DFT results

crystal & space group & theory & remark & result \\
\hline
HfAl$_2$CaO$_6$ & #155 & CHGNet 0.3.0+D3(BJ) (machine-learned potential) & - & cell volume (hexagonal axes, 30 atoms) 295.7 Å³ \\
Cd$_2$SeTe & #156 & PBEsol & - & unit cell volume 499.9 Å³; number of formula units Z 4; volume per atom 31.25 Å³ \\
ZnAgCuSiTe$_4$ & #82 & PBEsol & - & unit-cell volume (Z = 2) 439.4 Å³ \\
Ag2Ga2SSe3 & C2 & SG4 & - & unit cell volume 368.5 Å³; number of formula units Z 2; volume per atom 23.03 Å³ \\
VNbSi$_3$C$_5$ & #156 & SevenNet-l3i5 (machine-learned potential) & - & volume of the unit cell 114.2 Å³; number of atoms in the cell 10 \\
Cr$_2$CoCuTe$_6$ & #189 & r2SCAN+rVV10 & - & volume of the conventional unit cell 509.2 Å³; number of atoms in the cell 20 \\
Hf$_5$Se$_3$S & #8 & MACE-MPA-0 (machine-learned potential) & - & unit cell volume 382.6 Å³; number of atoms in the cell 18 \\
Nb3Ni & Pm-3n & PET-OMat-S (machine-learned potential) & - & cell volume V 132.5 Å³; number of atoms in the cell 8 \\
Ag$_2$W$_5$Mg$_3$ & #123 & r²SCAN & - & unit cell volume 170.4 Å³; number of atoms in the cell 10 \\
B1 scandium phosphide & - & r²SCAN & - & volume of the unit cell 150.4 Å³; number of atoms in the cell 8 \\
holmium nitride & #225 & PET-OMat-S (machine-learned potential) & - & conventional cell volume 115.9 Å³; number of formula units Z 4 \\
1T-NiTe2 & P-3m1 & PBE & - & volume of the unit cell (3 atoms) 72.01 Å³ \\
GaTlP$_2$ & #160 & PBE+D4 & - & cell volume (hexagonal axes, 12 atoms) 285.2 Å³ \\
ZnAg$_2$MgBa & #44 & optB88-vdW & - & cell volume 247.0 Å³; number of atoms in the cell 10 \\
sodium indium tungstate & #82 & PBE & - & volume of the conventional unit cell (24 atoms) 299.1 Å³; volume per atom 12.46 Å³ \\
Ti$_{24}$Au$_9$N$_{16}$ & #8 & r²SCAN & - & unit cell volume (98 atoms) 1200 Å³; volume per atom 12.25 Å³ \\
SnCu$_3$P$_7$ & #11 & r²SCAN & - & unit cell volume 388.3 Å³; number of formula units Z 2; volume per atom 17.65 Å³ \\
Cd$_3$SeTe$_2$ & #119 & SevenNet-0 (machine-learned potential) & - & conventional cell volume (Z = 2) 410.5 Å³ \\
CoMnThGe$_2$ & #129 & r²SCAN & - & unit-cell volume (Z = 2) 176.6 Å³ \\
In2Ga6Te3Se5 & P3m1 & PBE+D3(BJ) & - & cell volume 443.6 Å³; number of atoms in the cell 16 \\
niobium nitride & #225 & PBE & - & unit cell volume 85.73 Å³; number of formula units Z 4 \\
AlCo$_2$Ti$_2$ & #127 & EAM (force field) & doubtful: it relaxed to a cell whose proportions differ from the given one's by over 8% & volume of the unit cell 154.7 Å³; number of atoms in the cell 10 \\
CaBi$_6$O$_{20}$P$_4$ & #2 & HSE06 & - & unit cell volume 424.4 Å³; number of atoms in the cell 31 \\
GaAgSiTe$_4$ & #82 & r²SCAN & - & cell volume (14 atoms) 436.0 Å³; volume per atom 31.14 Å³ \\
TiZrSr$_2$O$_6$ & #25 & rigid-ion Morse (force field) & doubtful & cell volume V 133.2 Å³; number of formula units Z 1; volume per atom 13.32 Å³ \\
tin & #206 & PBEsol & - & cell volume V (16 atoms) 502.7 Å³; volume per atom 31.42 Å³ \\
AlNi$_4$Ca & #65 & PBEsol & - & unit cell volume 165.1 Å³; number of formula units Z 2 \\
Ga$_7$N$_2$As$_3$Sb$_2$ & #160 & r2SCAN+rVV10 & - & unit cell volume (hexagonal axes) 871.5 Å³; number of atoms in the cell 42; volume per atom 20.75 Å³ \\
In$_3$Se$_2$S & #8 & PET-OMAD-S+D3(BJ) (machine-learned potential) & - & conventional cell volume 634.3 Å³; number of atoms in the cell 24; volume per atom 26.43 Å³ \\
TiAlSbO$_6$ & #102 & r2SCAN+U & - & volume of the conventional unit cell (18 atoms) 185.2 Å³ \\
CrMnSe$_2$ & #26 & r2SCAN+rVV10 & - & volume of the unit cell (Z = 2) 190.8 Å³ \\
Ni9Pb2Ge & P-3m1 & PBEsol & - & volume of the conventional unit cell (12 atoms) 149.5 Å³; volume per atom 12.46 Å³ \\